Bi7ScMo6O30 [R-3] by r2SCAN+U => unit cell volume (hexagonal axes, Z = 3) 1777 Å³
Ag2Ga [Cmc21] by r2SCAN => cell volume (24 atoms) 406.3 Å³